Calculations on Sr₁₀As₄O₃ [I4/mmm, No. 139] with r²SCAN+rVV10 yield a volume of the unit cell (Z = 2) of 873.5 Å³ and a volume per atom of 25.69 Å³.
With r2SCAN, we obtain for Cd₃S₂Te [P3m1, No. 156] a volume of the unit cell (6 atoms) of 169.7 Å³.
With vdW-DF-C09, we obtain for VTaO₅ [Pm, No. 6] a volume of the unit cell of 85.05 Å³ and a number of atoms in the cell of 7.
Calculations on tetragonal RhTi with r²SCAN+rVV10 yield a volume of the unit cell (Z = 1) of 29.18 Å³.
Calculations on Cu2HgGeTe4 [Aem2] with r2SCAN yield a volume of the unit cell of 926.6 Å³, a number of formula units Z of 4 and a volume per atom of 28.96 Å³.
Calculations on FeMoC [Pna2₁, No. 33] with r2SCAN yield a volume of the unit cell of 135.5 Å³, a number of atoms in the cell of 12 and a volume per atom of 11.29 Å³.
Calculations on diamond cubic Si [Fd-3m] with TPSS yield a volume of the unit cell of 162.0 Å³, a number of atoms in the cell of 8 and a volume per atom of 20.25 Å³.
Calculations on Al₄CuNiIr₂ [Cmmm, No. 65] with r²SCAN+rVV10 yield a volume of the unit cell of 204.9 Å³ and a number of formula units Z of 2.
Calculations on PtNaAs [I4₁md, No. 109] with r2SCAN yield a volume of the unit cell (Z = 4) of 254.4 Å³.
With HSE06, we obtain for Zn₂Zr₃La₂ [R3m, No. 160] a volume of the unit cell (hexagonal axes) of 526.5 Å³ and a number of formula units Z of 3.
Calculations on Ru₇V [P6̄m2, No. 187] with r²SCAN+rVV10 yield a volume of the unit cell of 106.7 Å³, a number of formula units Z of 1 and a volume per atom of 13.34 Å³.
With r2SCAN, we obtain for AlNi₆Ti₅ [Immm, No. 71] a volume of the unit cell of 314.1 Å³ and a number of formula units Z of 2.
Calculations on InRbTe [Cmcm, No. 63] with PBEsol yield a volume of the unit cell (12 atoms) of 457.0 Å³.
Calculations on Sn₂Pb₃Se₂Te₃ [C2/m, No. 12] with r2SCAN yield a volume of the unit cell (Z = 2) of 632.5 Å³.
With PET-OMAD-S (machine-learned potential), we obtain for wurtzite HgS [P6₃mc, No. 186] a volume of the unit cell of 101.3 Å³ and a number of formula units Z of 2.
Calculations on PtPd₄Ni₄ [I4/mmm, No. 139] with r2SCAN yield a volume of the unit cell of 238.1 Å³, a number of atoms in the cell of 18 and a volume per atom of 13.23 Å³.
Calculations on Tl2Hg3S4 [C2/c] with HSE06+D3 yield a volume of the unit cell of 886.3 Å³, a number of formula units Z of 4 and a volume per atom of 24.62 Å³.
With revPBE, we obtain for B2 AlRh [Pm3̄m, No. 221] a volume of the unit cell of 27.43 Å³, a number of formula units Z of 1 and a volume per atom of 13.71 Å³.
Calculations on Hf₃GeO₈ [P4̄m2, No. 115] with LDA yield a volume of the unit cell of 125.2 Å³, a number of formula units Z of 1 and a volume per atom of 10.44 Å³.
With HSEsol, we obtain for GdGe26Si26Bi [R3m] a volume of the unit cell (hexagonal axes, 162 atoms) of 3467 Å³ and a volume per atom of 21.40 Å³.
With rVV10, we obtain for MgS [Cmcm, No. 63] a volume of the unit cell (Z = 4) of 163.3 Å³.
With PBE, we obtain for Ag₃Na₃Sb₂ [R3̄m, No. 166] a volume of the unit cell (hexagonal axes, Z = 3) of 635.0 Å³.
With HSE06, we obtain for ilmenite-type LiAsO₃ a volume of the unit cell (hexagonal axes) of 285.9 Å³ and a number of formula units Z of 6.
Calculations on GeSi₁₁ [P4̄m2, No. 115] with GFN1-xTB (tight binding) yield a volume of the unit cell (Z = 1) of 265.9 Å³.
Calculations on SrSnF6 [P312] with PET-MAD-S 1.6 (machine-learned potential) yield a volume of the unit cell (8 atoms) of 136.9 Å³.
Calculations on marcasite-type FeSe₂ [Pnnm, No. 58] with SevenNet-l3i5 (machine-learned potential) yield a volume of the unit cell (6 atoms) of 100.3 Å³ and a volume per atom of 16.72 Å³.
Calculations on BiSb3 [R-3m] with PBEsol+D3 yield a volume of the unit cell (hexagonal axes) of 731.5 Å³ and a number of formula units Z of 6.
Calculations on Ti₂GeSi₃ [C2, No. 5] with r2SCAN yield a volume of the unit cell of 173.4 Å³, a number of formula units Z of 2 and a volume per atom of 14.45 Å³.
Calculations on MnPS₃ [C2/m, No. 12] with LDA yield a volume of the unit cell (Z = 4) of 332.4 Å³.
With HSE12s, we obtain for ZrPdSn [F-43m] a volume of the unit cell of 253.7 Å³ and a number of atoms in the cell of 12.
Calculations on CaY2P [R-3m] with r2SCAN yield a volume of the unit cell (hexagonal axes, 12 atoms) of 384.1 Å³.
With r2SCAN, we obtain for V₂GdSmO₈ [I4̄m2, No. 119] a volume of the unit cell (24 atoms) of 333.4 Å³.